We ran DFT (r2SCAN) on LaYbOs₂Si₂ (P4mm, No. 99) and found that its reflectance (450 nm) is 43 %, its reflectance (550 nm) is 44 %, its reflectance (633 nm) is 45 % and its reflectance (650 nm) is 45 %. When CsHg₂VBr₈ (P1̄, No. 2) is calculated with r2SCAN+rVV10, the calculated least direct gap is 0.94 eV and the calculated band gap with spin-orbit coupling is 0.92 eV. We ran DFT (r2SCAN) on AgMgPO4 (P-1) and found that its mean Bader charge (Ag) is 0.69 e, its mean Bader charge (Mg) is 1.78 e, its mean Bader charge (P) is 3.88 e and its mean Bader charge (O) is -1.59 e. We ran r2SCAN with HSE06 band edges on a missing S atom in RuPS (P2₁/c, No. 14) (at the chemical potential limit most favorable to the defect) and found that its formation energy with Fermi level at valence band top (charge +2) is 2.02 eV, its formation energy with Fermi level at valence band top (charge +1) is 2.44 eV, its formation energy with Fermi level at valence band top (charge 0) is 3.14 eV, its formation energy with Fermi level at valence band top (charge -1) is 4.09 eV and its formation energy with Fermi level at valence band top (charge -2) is 5.08 eV.